Simulation summary

TASK run on cinnabar-type mercury(II) selenide in P3₂21 finished: median energy of the optical transitions = 4.370 eV
mBJ run on beta-beryllium monoxide finished: median energy of the optical transitions = 16.84 eV
AK13 run on CdZn3O4 in R-3m finished: median energy of the optical transitions = 7.954 eV
DFT-r2SCAN run on Li2CuSbS4 in Pc, +2% biaxial strain in the (001) plane, other dimensions held finished: median energy of the optical transitions = 4.857 eV, energy relative to the unstrained cell = 4.739 meV/atom, mean in-plane stress, positive in tension = 1.871 GPa
DFT-r2SCAN run on CuScS2 in P-4m2 finished: median energy of the optical transitions = 4.239 eV
G0W0+BSE run on tetragonal BiOBr in P4/nmm, -4.5% biaxial strain in the (001) plane finished: median energy of the optical transitions = 5.892 eV
G0W0+BSE run on Li₅CuO₄ in C2/m finished: median energy of the optical transitions = 7.201 eV
DFT-r2SCAN run on NaGaTe₂ in P-4m2, (001) in-plane biaxial strain of +0.5% finished: median energy of the optical transitions = 4.627 eV, energy relative to the unstrained cell = 0.234 meV/atom, mean in-plane stress, positive in tension = 0.273 GPa
DFT-r2SCAN run on Rb2TeO2F4 in I4/m, -0.75% uniaxial strain along [100] finished: median energy of the optical transitions = 12.81 eV
DFT-r2SCAN run on chalcopyrite CuBSe₂, (100) in-plane biaxial strain of -0.5% finished: median energy of the optical transitions = 5.048 eV, energy relative to the unstrained cell = 0.427 meV/atom, mean in-plane stress, positive in tension = -0.769 GPa
DFT-r2SCAN run on chalcopyrite CGSe, (110) in-plane biaxial strain of -1.6% finished: median energy of the optical transitions = 4.410 eV, energy relative to the unstrained cell = 4.834 meV/atom, mean in-plane stress, positive in tension = -2.171 GPa
r2SCAN+rVV10 run on CdI₃ in C2 finished: median energy of the optical transitions = 5.316 eV
DFT-PBEsol run on NaLi₂AcP₂ in P-3m1, uniaxially strained by -0.8% along [0001] finished: median energy of the optical transitions = 3.516 eV, energy relative to the unstrained cell = 0.387 meV/atom, uniaxial stress, positive in tension = -0.709 GPa
DFT-r2SCAN run on KBaSb in P4/nmm finished: median energy of the optical transitions = 3.314 eV
r2SCANh run on MgSn₂O₃ in C2/m finished: median energy of the optical transitions = 5.767 eV
AM05 run on YSeCl in F-43m, on the lattice of LaSeCl finished: median energy of the optical transitions = 4.853 eV